{"formula": "trigonal Cl₆NiSbTl", "sg": "P312", "xc": "r²SCAN+U+rVV10", "net magnetic moment [μB/atom]": 0.0}
{"formula": "Ca2RuO4", "sg": "P21/c", "xc": "r2SCAN", "net magnetic moment [μB/atom]": 0.3}
{"formula": "orthorhombic Ag₂BaMg₁₀", "sg": "Fmmm", "xc": "r2SCAN", "net magnetic moment [μB/atom]": 0.0}
{"formula": "monoclinic Cs₂Cr(SO₄)₂·6H₂O", "sg": "P2₁/c", "xc": "r²SCAN+U", "net magnetic moment [μB/atom]": 0.1}
{"formula": "ScVCu4Zn2", "sg": "P4/mmm", "xc": "r2SCAN", "net magnetic moment [μB/atom]": 0.0}
{"formula": "orthorhombic N₂TaY", "sg": "Pnma", "xc": "r2SCAN", "net magnetic moment [μB/atom]": 0.0}
{"formula": "monoclinic Br₈Fe₂Rb", "sg": "C2/m", "xc": "r²SCAN+U+rVV10", "net magnetic moment [μB/atom]": 0.0}
{"formula": "trigonal Br₄Cl₃Nb₃Te", "sg": "P3m1", "xc": "r²SCAN+rVV10", "net magnetic moment [μB/atom]": 0.0}
{"formula": "tetragonal Al₃Fe₄Mn", "sg": "P4/mmm", "case": "[001] axis strained uniaxially by -2%", "xc": "PBEsol", "remark": "doubtful: the run may have ended in a false, metastable or unconverged electronic or spin state", "net magnetic moment [μB/atom]": 0.3}
{"formula": "monoclinic Cl₂Cu₃O₆Se₂", "sg": "C2/m", "xc": "r²SCAN+rVV10", "net magnetic moment [μB/atom]": 0.0}
{"formula": "orthorhombic B₃FeHf", "sg": "Cmcm", "xc": "r2SCAN", "net magnetic moment [μB/atom]": 0.0}
{"formula": "tetragonal AgMnPSr", "sg": "P4/nmm", "xc": "r2SCAN", "net magnetic moment [μB/atom]": 0.0}
{"formula": "orthorhombic GdS₃Yb", "sg": "Cmcm", "xc": "r2SCAN", "net magnetic moment [μB/atom]": 0.0}
{"formula": "L12 Al₃Lu", "sg": "Pm3̄m", "xc": "r2SCAN", "net magnetic moment [μB/atom]": 0.0}
{"formula": "Mg2GdCu", "sg": "I4/mmm", "case": "on the lattice of Mg2GdAg", "xc": "HSE06", "net magnetic moment [μB/atom]": 0.0}
{"formula": "monoclinic Al₃PtSc₆", "sg": "P2₁/m", "xc": "r2SCAN", "net magnetic moment [μB/atom]": 0.1}
{"formula": "K2U(PO4)2", "sg": "P-3", "xc": "r²SCAN+U", "net magnetic moment [μB/atom]": 0.2}
{"formula": "orthorhombic Ga₂IrV₃Zr₂", "sg": "Imm2", "xc": "r²SCAN+rVV10", "net magnetic moment [μB/atom]": 0.7}
{"formula": "orthorhombic Co₂Hf₃Rh", "sg": "Cmmm", "xc": "r2SCAN", "net magnetic moment [μB/atom]": 0.4}
{"formula": "orthorhombic CuF₄Pd", "sg": "Pnc2", "xc": "r²SCAN+U", "net magnetic moment [μB/atom]": 0.0}
{"formula": "monoclinic LiNd₂O₆Os", "sg": "P2₁/c", "xc": "HSE06", "remark": "4f moments left out", "net magnetic moment [μB/atom]": 0.0}
{"formula": "triclinic CoMgO₂₄P₆Sn₂V₃", "sg": "P1", "xc": "r²SCAN+U", "net magnetic moment [μB/atom]": 0.2}
{"formula": "triclinic Cl₄CrF₂W", "sg": "P1̄", "xc": "MVS", "net magnetic moment [μB/atom]": 0.2}
{"formula": "monoclinic Ca₂K₂NpO₆", "sg": "C2/m", "xc": "r2SCAN", "net magnetic moment [μB/atom]": 0.1}
{"formula": "orthorhombic CuSe₃SrTi", "sg": "Cmcm", "xc": "r2SCAN", "net magnetic moment [μB/atom]": 0.2}
{"formula": "Co5Ge3", "sg": "C2/c", "xc": "r2SCAN", "net magnetic moment [μB/atom]": 0.0}
{"formula": "hexagonal HPPdPu", "sg": "P6̄m2", "xc": "r2SCAN", "net magnetic moment [μB/atom]": 0.0}
{"formula": "rhombohedral CeMo₆S₈", "sg": "R3̄", "xc": "r2SCAN", "net magnetic moment [μB/atom]": 0.0}
{"formula": "monoclinic Ni₂O₆Pa", "sg": "C2/m", "xc": "r²SCAN+U", "net magnetic moment [μB/atom]": 0.1}
{"formula": "orthorhombic Bi₄S₃Se₃", "sg": "Pmc2₁", "xc": "r²SCAN+D4", "net magnetic moment [μB/atom]": 0.0}
{"formula": "tetragonal CoFeRhSe₄", "sg": "P4₁22", "xc": "r2SCAN", "net magnetic moment [μB/atom]": 0.0}
{"formula": "Sr5Zn2Ga5", "sg": "C2/m", "xc": "r2SCAN", "net magnetic moment [μB/atom]": 0.1}